Simulation summary

HfPdSb [Pnma, No. 62]; DFT-r2SCAN; unit cell volume: 232.0 Å³; number of atoms in the cell: 12
GeSbSe$_{3}$ [R$\bar{3}$, No. 148]; HSE06+D3(BJ); unit cell volume (hexagonal axes, 30 atoms): 754.5 Å³
Pt2Si3 [P-4c2]; DFT-r2SCAN; unit cell volume: 309.8 Å³; number of formula units Z: 4; volume per atom: 15.49 Å³
Nb2W2Se5Te3 [P3m1]; rev-vdW-DF2; unit cell volume (12 atoms): 275.7 Å³
Zr$_{6}$Rh$_{7}$Al$_{16}$ [Fm$\bar{3}$m, No. 225]; DFT-r2SCAN; unit cell volume: 1849 Å³; number of formula units Z: 4
cubic perovskite rubidium calcium trifluoride; revPBE; unit cell volume: 96.70 Å³; number of atoms in the cell: 5
Sr$_{4}$TeS$_{3}$ [Pm$\bar{3}$m, No. 221]; PET-OMAD-S (machine-learned potential); unit cell volume: 233.4 Å³; number of formula units Z: 1
Ti$_{2}$WGe$_{2}$ [P4/mbm, No. 127]; PET-OMat-S (machine-learned potential); unit cell volume (Z = 2): 157.2 Å³
Rb2TcI6 [P21/c]; r2SCAN+rVV10; unit cell volume (18 atoms): 711.5 Å³
Ti2GaAl [Cmmm]; DFT-r2SCAN; unit cell volume: 125.9 Å³; number of formula units Z: 2
Li$_{2}$Si [R$\bar{3}$m, No. 166]; DFT-HSE06; unit cell volume (hexagonal axes, 18 atoms): 298.1 Å³
elpasolite Cs$_{2}$KGaF$_{6}$; r2SCAN0; unit cell volume (Z = 4): 713.6 Å³
ZrAgAl [Cmcm]; DFT-r2SCAN; unit cell volume: 221.2 Å³; number of formula units Z: 4
Y$_{2}$Re$_{4}$SiGeC$_{2}$ [Amm2, No. 38]; DFT-PBEsol; unit cell volume (20 atoms): 310.5 Å³
Hf$_{2}$PSeS [P1, No. 1]; r2SCAN+D3(BJ); unit cell volume: 315.2 Å³; number of formula units Z: 3
KSb2Se4 [P-1]; r2SCAN+rVV10; unit cell volume (14 atoms): 408.0 Å³